We ran r²SCAN on Hf2Cr3Si (R-3m) and found that its mean Bader basin volume (Hf) is 14.5 Å³, its mean Bader basin volume (Cr) is 14.1 Å³ and its mean Bader basin volume (Si) is 17.9 Å³.
When K2Ni(CO3)(PO4) (P21/m) is calculated with r2SCAN+U, the mean Bader basin volume (K) is 18.1 Å³, the mean Bader basin volume (Ni) is 8.6 Å³, the mean Bader basin volume (C) is 3.3 Å³, the mean Bader basin volume (P) is 2.9 Å³ and the mean Bader basin volume (O) is 15.7 Å³.